Simulation summary

ordered FrLiHgTe0.5Se1.5 (space group #5)
functional: r²SCAN
average nearest-neighbor distance around Se (CN = 4): 2.706 Å
average nearest-neighbor distance around Te (CN = 4): 2.864 Å